Simulation summary

Q: What does DFT-r2SCAN give for ThNb₂O₆ (C2/m, No. 12)?
A: The ΔEf is -3.2 eV/atom.

Task: estimate the DFT-PBE result for Fe₂O₃ (C2, No. 5).
Answer: mass density 4.88 g/cm³, energy above the lowest-energy combination of other phases 31 meV per atom, cohesive energy (E_coh) 5.09 eV/atom and electronic DOS g(EF) 0.20 per eV per atom
When Fe2O3 (R-3c) is measured, the cohesive energy is 5.04 eV per atom (heats of formation). When Fe2O3 (hematite, R-3c) is measured, the density is 5.2 g/cm³ (298 K).

Task: estimate the PET-OMAD, Reuss's bound at 300 K (on a structure that the potential relaxed and DFT didn't) result for ordered Hf₀.₅Zr₀.₅ (Pnma, No. 62).
Answer: MLFF Reuss bound on the bulk modulus at room temperature 92 GPa

Q: What does DFT-HSE06 give for K₂Mg(CO₃)₂ (R3̄m, No. 166)?
A: The calculated band gap Eg is 6.2 eV.